Computed values

Q: What does DFT-PBE give for Na4Cr4PAs3 [Pmm2] (+2.4% uniaxial strain along [001], other dimensions held)?
A: The calculated energy band gap is 0.0 eV.